* Pd4Ag3Zn (R-3m), spin-orbit: if heavy: r2SCAN meta-GGA electrical resistivity due to phonon scattering at 300 K in the direction of highest conductivity (r²SCAN plus any spin-orbit coupling correction) 2.43 μΩ-cm, ρ_max/ρ_min over directions (r2SCAN, SOC-corrected where applicable) 1.29, r2SCAN Ziman electron-phonon resistivity at 77 K, SOC-corrected where applicable 0.49 μΩ-cm, temperature coefficient of the phonon-limited resistivity at 300 K (r2SCAN, with any spin-orbit correction) 0.354 % per K, electron Drude lifetime τD at T = 300 K from r2SCAN, with spin–orbit correction if any 39.2 fs, plasma frequency (r2SCAN, with any SOC correction) 6.60 eV
* Y₆In₃O₂ (I4/mmm, #139): r2SCAN meta-GGA electrical resistivity due to phonon scattering at 300 K in the direction of highest conductivity (r²SCAN plus any spin-orbit coupling correction) 52.57 μΩ-cm